Q: What does r²SCAN+U give for Mg2Mn3O8 in R-3m, rhombohedral?
A: The conventional cell volume (hexagonal axes, 39 atoms) is 423.5 Å³ and the volume per atom is 10.86 Å³.

Q: What does DFT (r2SCAN) give for cubic nickel diarsenide?
A: The cell volume V is 190.1 Å³ and the number of formula units Z is 4.

Q: What does DFT (r2SCAN) give for EuAlF5 in Immm, orthorhombic?
A: The unit-cell volume (Z = 2) is 210.0 Å³ and the volume per atom is 15.00 Å³.

Q: What does DFT (r2SCAN) give for VNi4Pd in F-43m, cubic?
A: The cell volume V is 279.4 Å³ and the number of atoms in the cell is 24.

Task: estimate the DFT (r2SCAN) result for Ti5Ir4Pd in P4/mmm.
Answer: unit cell volume 150.4 Å³ and number of atoms in the cell 10

Q: What does AM05 give for K2HgGeSe4 in I-42m?
A: The unit cell volume (Z = 2) is 451.0 Å³.

Q: What does LAK give for Cd2Sn2STe3 in P4mm, tetragonal?
A: The unit cell volume is 255.9 Å³ and the number of formula units Z is 1.

Q: What does MACE-MPA-0+D3(BJ) (machine-learned potential) give for Pb3Si3N8 in Pm, monoclinic?
A: The unit cell volume (Z = 1) is 192.5 Å³.